Calculated properties

With r2SCAN with HSE06 band edges, we obtain for the largely disordered Ag3La–amorphous ZrO2 interface (remark: a learned potential made the glass; doubtful) a hole barrier of 4.256 eV.

Calculations on single-layer BiOBr contacted by Cu(111) with r2SCAN+rVV10 with HSE06 band edges (remark: this method failed a lab check: a barrier's change between two contacts, against spectra) yield a hole barrier of 3.49 eV.

Calculations on crystalline Hf3YN4 on amorphous Al2O3 with r2SCAN with HSE06 band edges (remark: a learned potential made the glass; doubtful) yield a hole barrier of 2.876 eV.

Calculations on the crystalline TiWC2–amorphous ZrO2 interface, interfacial oxygen 2 nm⁻² with r2SCAN with HSE06 band edges (remark: a learned potential made the glass; doubtful) yield a hole barrier of 3.20 eV.

Calculations on the crystalline HfMoN2–amorphous Al2O3 interface, interfacial oxygen 4.5 nm⁻² with r2SCAN with HSE06 band edges (remark: a learned potential made the glass; doubtful) yield a hole barrier of 3.369 eV.

With r2SCAN with hybrid band edges, we obtain for an amorphous Ta0.7Hf0.3O2.35 gate dielectric on GaN (remark: a learned potential made the glass) a hole barrier of 1.173 eV.

With r2SCAN with HSE06 band edges, we obtain for the largely disordered MgSr–amorphous Al2O3 interface, interfacial oxygen 7 nm⁻² (remark: a learned potential made the glass; doubtful) a hole barrier of 5.436 eV.

Calculations on the largely disordered BeIr–amorphous Al2O3 interface, interfacial oxygen 2 nm⁻² with r2SCAN with HSE06 band edges (remark: a learned potential made the glass; doubtful) yield a hole barrier of 3.72 eV.